Simulation summary

| Formula | Space group | Theory | Unscreened plasma frequency [eV] | rms electron group velocity at EF [×10⁵ m/s] | ρ·λ [×10⁻¹⁶ Ω m²] | Smallest intraband plasma frequency [eV] | Largest principal value of ωp [eV] | Best-axis ρλ [×10⁻¹⁶ Ω m²] |
|---|---|---|---|---|---|---|---|---|
| Nb2V3W2 | C2/m | r²SCAN | 5.17 | 3.79 | 7.81 | 4.77 | 5.71 | 6.49 |